First-principles data

When a (100)-oriented surface of Cu2SnTe3 (Imm2, #44) is calculated with r2SCAN+rVV10, the work function is 5.12 eV.

When a (11-20)-oriented surface of Ru2CoCu (P-6m2, #187) (d_slab = 5.2 Å) is calculated with HSEsol, the work function is 4.53 eV.

When a (101)-oriented surface of Hf4SiP (P4/mcc, #124) (d_slab = 6.0 Å) is calculated with PBEsol, the work function is 3.46 eV.

We ran r²SCAN on the (110) surface of Ta4PtZn2 (I4/mmm) and found that its work function is 4.88 eV.